Simulation summary

r²SCAN+rVV10 gives KInCl2 [P4/mmm] a K-site V_zz of 0.00 ×10²¹ V/m², an In-site V_zz of -0.37 ×10²¹ V/m², an asymmetry parameter of the electric field gradient at In of 0.00, an unsigned quadrupole coupling constant (QCC) of In of 6.88 MHz and a highest nuclear quadrupole resonance frequency of indium of 1.15 MHz.